[DFT-r2SCAN] IrSn2 (Fm-3m): volume of the unit cell (Z = 4) = 258.5 Å³